Calculated properties

Task: estimate the HSE result for Al replacing Be in alpha-BeCl2 (space group Ibam).
Answer: donor level (1+/0) above E_v 4.83 eV, donor level (1+/0) below E_c 3.02 eV, acceptor level (0/1−) above E_v 5.46 eV, acceptor level (0/1−) below E_c 2.39 eV, double acceptor level (1−/2−) above E_v 7.04 eV and double acceptor level (1−/2−) below E_c 0.81 eV